* BaPd8As4 (space group I4/m, tetragonal): r²SCAN nearest-neighbour Pd–As distance 2.37 Å, nearest-neighbour Ba–As distance 3.62 Å
* ordered Sn0.25Ge0.75 (space group P-4m2, tetragonal), (101) facet, top layer SnGe, then Ge and, on the other side, top layer Ge, then Ge and SnGe: r²SCAN mean surface energy γ 0.93 J/m2, mean direction-averaged surface stress (tensile positive) 0.5 N/m
* Pa2N3Cl (space group C2/m): HSE calculated band gap 3.2 eV
* Tl2H2I3Br (space group Fmm2, orthorhombic), +1% biaxial strain in the (001) plane, other dimensions held: HSE calculated band gap 3.0 eV
* bixbyite In2O3, Hf-C pair (Hf_{In}–C_{O}): r²SCAN (remark: the host may rearrange around C_O–Hf_In(+5); C_O–Hf_In(+5) may not be converged) metastable (6+/5+) thermodynamic transition level above the valence band edge -0.17 eV, metastable (5+/4+) thermodynamic transition level above the valence band edge 1.13 eV
* PtCu2Al (space group I-4m2, tetragonal), on the lattice of PtNi2Al: GGA-PBEsol lowest zone-centre optic mode frequency (negative when imaginary) 128.3 cm^-1
* Ni2Pd5Pt2 (space group C2/m): r²SCAN heat of formation 0.0 eV per atom
* spinel Y2MgS4 (space group Fd-3m, cubic), Zr atom occupying an Y lattice site, in the growth that favours it most: r2SCAN with HSE06 band edges (remark: further charges may be stable) E_form at the VBM (q = +1) -2.00 eV, E_form at the VBM (q = 0) 0.22 eV, E_form at the VBM (q = -1) 3.61 eV
* Sr3PdGa3Ge2 (space group P-62m, hexagonal): r²SCAN ħω_p (intraband, unscreened) 3.40 eV, smallest principal value of unscreened ħω_p 3.06 eV, lowest bulk plasmon energy 12.78 eV, quasi-static Q_LSPR (−ε_1/ε_2) at 633 nm 0.05, solar absorptance of an opaque sample 45 %, visible light transmittance of a 10 nm film 22 %
* YAl2N3 (space group Cmc21, orthorhombic), at 300 K: r²SCAN phonon thermal conductivity in the a direction inside one 100 nm grain 7.3 W/m-K, κ_L along b in a single 100 nm grain 7.6 W/m-K, κ_L ∥ c (within one 100 nm grain) 12 W/m-K
* Zr7N8 (space group P-1, triclinic): r²SCAN heat of formation -1.9 eV per atom
* Li2GeO3 (space group Cmc21, orthorhombic): r²SCAN nearest-neighbour Ge–O distance 1.72 Å, nearest-neighbour Li–O distance 1.93 Å
* Ag5PTe2Se4 (space group Amm2): r2SCAN+rVV10 ħω_p (intraband, unscreened) 2.35 eV, smallest principal value of unscreened ħω_p 0.81 eV, lowest bulk plasmon energy 14.60 eV, onset of interband transitions 0.47 eV, solar absorptance of an opaque sample 66 %, visible light transmittance of a 10 nm film 44 %
* ordered Ge0.75Si0.25 (space group P-4m2, tetragonal): a model fitted to full electron-phonon transport (PBEsol, on bands fitted to HSE06's, with spin-orbit coupling) maximum p-type power factor (direction-averaged, from a model fitted to full matrix elements) 47 μW/(cm K²)
* BaMgCu2P2 (space group P-3m1, trigonal), +3% biaxial strain in the (10-10) plane, other dimensions held: r²SCAN calculated band gap 0.0 eV
* YbMgNiH4 (space group P213, cubic), electrons as charge carriers: r2SCAN + SOC (remark: The undoped crystal's own electrons and holes change the coefficient by 10 μV/K or more up to 10¹⁸ per cm³ at 300 K, up to 10²⁰ at 600 K and up to 10²¹ at 900 K, and the second set's often at heavier doping and lower temperature too. Those values hang on the gap, and on giving electrons and holes the same relaxation time. r2SCAN usually makes a gap too narrow. HSE06 gives these bands a gap of 1.86 eV) 300 K Seebeck coefficient when doped to 1e+18 carriers per cubic centimeter -654 μV K⁻¹, 300 K Seebeck coefficient when doped to 1e+19 carriers per cubic centimeter -521 μV K⁻¹, 300 K Seebeck coefficient when doped to 1e+20 carriers per cubic centimeter -326 μV K⁻¹, 300 K Seebeck coefficient when doped to 1e+21 carriers per cubic centimeter -138 μV K⁻¹
* amorphous Ge33.33O66.67, interstitial N atom, mean over sites: HSE (remark: this method missed its lab check; a learned potential made the glass) ε_vert(+1→0) − E_VBM 4.06 eV, vertical charge transition level below the CBM, charge +1 to 0 1.16 eV, ε_vert(0→+1) − E_VBM 0.48 eV, vertical charge transition level below the CBM, charge 0 to +1 4.74 eV, ε_vert(-1→0) − E_VBM 1.65 eV, vertical charge transition level below the CBM, charge -1 to 0 3.57 eV
* K3CaV2O8 (space group C2/m, monoclinic): r²SCAN mean Bader charge on potassium atoms 0.87 e, mean Bader charge on calcium atoms 1.63 e, mean Bader charge on vanadium atoms 2.23 e, mean Bader charge on oxygen atoms -1.09 e
* MgY2HfO6 (space group R-3, rhombohedral): r²SCAN calculated minimum direct band gap 5.152 eV
* IrPt3Si4 (space group Pm, monoclinic), (011) facet, top layer 2 Si, then 2 Pt and, on the other side, top layer 2 Si, then IrPt: r²SCAN mean surface energy γ 1.47 J/m2, mean direction-averaged surface stress (tensile positive) 0.4 N/m
* La12Co6Ni (space group Im-3, cubic): r²SCAN La 5d partial density of states at the Fermi level per eV per La atom 0.76, La 4f partial density of states at the Fermi level per eV per La atom 0.083, Co 3d partial density of states at the Fermi level per eV per Co atom 0.66, Ni 3d partial density of states at the Fermi level per eV per Ni atom 0.51
* Cd5ZnS5Te (space group Cm, monoclinic), In atom occupying a Cd lattice site (site 2 of 5), 20% In: r²SCAN lattice constant a 15.38 Å, cell parameter along the b axis 4.305 Å, c-axis lattice parameter 10.01 Å, average of the 4 shortest interatomic distances from the doping site 2.669 Å, relative variation of the volume per atom 2.945 %
* Bi2WO6 (space group Pca21), Sn on Bi's site, site 4a at 0.02 0.08 0: r2SCAN with HSE06 band edges 0–0 transition energy for hole capture starting from charge state -1 2.21 eV, Franck–Condon shift for hole capture at charge -1 1.02 eV, mean phonon energy of the q → q + 1 hole-capture transition with q = -1 48 meV, lower bound on the HR factor for hole capture at charge -1 21.4, classical hole capture barrier from the configuration coordinate diagram (initial charge -1) 0.35 eV, PL peak position for radiative hole capture by the -1 charge state 1.19 eV
* Fe(110)/BaO-ended cubic perovskite-type BaSnO3(001) interface: r2SCAN+rVV10 (remark: this method failed a lab check: a work of adhesion's change between two substrates) W_sep 0.99 J/m2, work of adhesion (capped at twice the metal surface energy) 0.99 J/m2, Young–Dupré contact angle 131 degrees